Substitutional molybdenum on the arsenic site in xenotime-type AsHoO4 (at the chemical potential limit most favorable to the defect) was studied in r2SCAN with HSE06 band edges, where its formation energy (E_F = E_g/2) equals -0.35 eV.
Within HISS, TaW2 (space group Fd-3m, cubic) is found to have a cell volume per atom of 17 Å^3/atom.
CsI12Pb4Rb3 (space group Pm, monoclinic) was studied in r2SCANh+SOC (remark: doubtful: it includes the strain energy of another functional's geometry), where its ΔH_mix relative to CsPbI3 (Pnma) and RbPbI3 (Pnma) equals 0.022 meV atom⁻¹.
I3RuY3 (space group P21/m, monoclinic) was studied in r2SCAN+rVV10, where its elastic constant C46 equals -1.1 GPa.
Within DFT (r2SCAN), CeO4Sr2 (space group Pbam, orthorhombic) is found to have a bulk-to-shear modulus ratio of 2.07, a longitudinal speed of sound of 5.56 km/s, a transverse wave speed c_T of 3.01 km/s, a mean acoustic wave velocity of 3.36 km/s, a θ_D of 395 K and a minimum lattice thermal conductivity κ_min of 1.0 W/m-K.
Ca3H2Si (space group Cmcm, orthorhombic) was studied in DFT (r2SCAN), where its E above hull equals 25 meV atom⁻¹, its cohesive energy of the solid equals 3.18 eV atom⁻¹ and its volumetric mass density equals 2.05 g/cc.
Within DFT (r2SCAN), CoMoTa (space group Ima2, orthorhombic) is found to have an interband contribution to ε_2 at 3 eV of 23 and an interband contribution to ε_2 at 5 eV of 14.
Within DFT (r2SCAN), the (100) surface of Pd3Bi2S2 (space group I213) (ending in PdS2 over 2 Pd) is found to have a vacuum work function of 5.4 eV.
O5Sc2Sn (space group Cmc21, orthorhombic) was studied in MACE-MPA-0 (machine-learned potential), where its lowest q = 0 optical phonon frequency ν_opt (minus sign if imaginary) equals -148.1 cm⁻¹.
BaClO3V (space group Pnma, orthorhombic) (T = 600 K) was studied in DFT (r2SCAN), where its median free path ℓ of the phonons that carry heat equals 1.9 nm, its median v_g (heat carriers) equals 2.7 km/s and its median τ of heat-carrying phonons equals 0.71 ps.
Within r2SCAN+rVV10 with HSE06 band edges, I-42d ZnGeAs2(100) on P-4m2 AlInAs2(001) [zincblende (100)], fit 3 (remark: not checked against measurements) is found to have an E_v(film) - E_v(substrate) of 0.36 eV and an E_c(film) - E_c(substrate) of -0.01 eV.
amorphous Hf0.7Al0.22Zr0.08O1.89 was studied in r2SCAN+rVV10 (remark: a learned potential made the glass; this method failed its lab check; its conductivities tend to be low), where its thermal conductivity (Allen-Feldman, 100 K) equals 0.375 W/m-K, its thermal conductivity (Allen-Feldman, 150 K) equals 0.533 W/m-K, its thermal conductivity (Allen-Feldman, 200 K) equals 0.659 W/m-K, its thermal conductivity (Allen-Feldman, 250 K) equals 0.752 W/m-K, its thermal conductivity (Allen-Feldman, 400 K) equals 0.908 W/m-K and its thermal conductivity (Allen-Feldman, 500 K) equals 0.957 W/m-K.
marokite (CaMn2O4) was studied in r2SCAN+U, where its elastic constant C44 equals 97.2 GPa, its elastic constant C55 equals 65.0 GPa and its elastic constant C66 equals 71.3 GPa.
Bi2Nb4Ni (space group I4/mcm, tetragonal) was studied in DFT (r2SCAN), where its CIELAB lightness equals 78, its a* (CIELAB colour) equals 2, its b* value equals 2 and its C* value in CIELAB color space equals 3.
L21 Ag2HoIn was studied in DFT (r2SCAN), where its orbital-resolved DOS at E_F for Ho 5d (eV⁻¹ per Ho atom) equals 0.72, its orbital-resolved DOS at E_F for Ag 4d (eV⁻¹ per Ag atom) equals 0.046, its orbital-resolved DOS at E_F for In 5s (eV⁻¹ per In atom) equals 0.019 and its orbital-resolved DOS at E_F for In 5p (eV⁻¹ per In atom) equals 0.32.
Within DFT (r2SCAN), KO8Os2Tl (space group C2/m, monoclinic) is found to have an electron effective mass along the b axis of 6.7 m₀, an effective mass of electrons at an angle of 17° to the crystallographic c axis of 10 m₀ and a conduction-band effective mass 17° off the bc-plane normal of 14 m₀.
Holes in Hg2MgS3 (space group Cmc21, orthorhombic) was studied in r2SCAN with spin–orbit coupling (remark: The undoped crystal's own electrons and holes change the coefficient by 10 μV/K or more up to 10¹⁸ per cm³ at 900 K, and the second set's often at heavier doping and lower temperature too. Those values hang on the gap, and on giving electrons and holes the same relaxation time. r2SCAN usually makes a gap too narrow. HSE06 gives these bands a gap of 1.74 eV), where its largest ratio of power factor to scattering time at 300 K with a thermopower of at least 100 μV/K in magnitude equals 10 ×10¹⁰ W/(m K² s).
Within DFT (r2SCAN), AlAu6Zn (space group I4/mmm, tetragonal) (remark: metallic, and in good metals electrons carry most of the heat) is found to have a bulk-to-shear modulus ratio of 8.91, a longitudinal speed of sound of 3.24 km/s, a transverse wave speed c_T of 1.01 km/s, a mean acoustic wave velocity of 1.15 km/s, a θ_D of 135 K and a minimum lattice thermal conductivity κ_min of 0.45 W/m-K.
Within DFT (r2SCAN), BaGaSn2 (space group P21/m, monoclinic) is found to have a Ga–Sn nearest-neighbor distance of 2.73 angstrom and a Ba–Sn nearest-neighbor distance of 3.47 angstrom.
Within HSE06 with spin–orbit coupling, holes in Ca2SrTe3 (space group P-3m1, trigonal) is found to have a S at carrier concentration 1e+18 cm⁻³ and T = 300 K of 443 uV/K, a S at carrier concentration 1e+19 cm⁻³ and T = 300 K of 252 uV/K and a S at carrier concentration 1e+20 cm⁻³ and T = 300 K of 94 uV/K.
C30H28F4N12O6 (space group P-1) was studied in r2SCAN+rVV10, where its carbon 2p occupation number per atom equals 2.6, its VBM-referenced center of mass of the occupied C 2p partial DOS equals -5.09 eV, its hydrogen 1s occupation number per atom equals 0.6, its VBM-referenced center of mass of the occupied H 1s partial DOS equals -6.06 eV, its oxygen 2p occupation number per atom equals 4.7 and its VBM-referenced center of mass of the occupied O 2p partial DOS equals -3.48 eV.
Within DFT (r2SCAN), Ca6Ag5Ge (space group Cmmm) is found to have a bare intraband plasma frequency ħω_p of 3.87 eV, a minimum unscreened plasma energy over polarizations of 3.77 eV, a lowest plasmon energy ħω_pl of 10.37 eV, a quasi-static Q_LSPR (−ε_1/ε_2) at 633 nm of 1.2, a percentage of solar radiation absorbed by an opaque slab of 33 % and a visible transmittance T_vis at a film thickness of 10 nm of 50 %.
Substitutional fluorine on the oxygen site in Ca2ClO4V (space group Pbcm, orthorhombic) (8e Wyckoff site, (x, y, z) = (0.21, 0.57, 0.03)) was studied in r2SCAN with HSE06 band edges (remark: further charges may be stable), where its donor level (+1/0) above E_v equals 3.11 eV and its donor level (+1/0) below E_c equals 1.82 eV.
Within DFT (r2SCAN), Cu2Na2Se4Zr (space group C2/m, monoclinic) is found to have an interband contribution to ε_2 at 3 eV of 4.4 and an interband contribution to ε_2 at 5 eV of 9.0.